{"compound": "GaSe2", "space_group": "P-1", "method": "r2SCAN+rVV10", "hole effective mass at 2° from the a axis [m₀]": 1.2, "effective hole mass at 32 degrees from the direction perpendicular to the a–c plane [m₀]": 2.7, "hole mass 32° off the c-axis [m₀]": 3.7}
{"compound": "rhombohedral TbH2I", "space_group": "#166", "method": "r2SCAN+rVV10", "Tb–H nearest-neighbor distance [Å]": 2.23, "Tb–I nearest-neighbor distance [Å]": 3.10}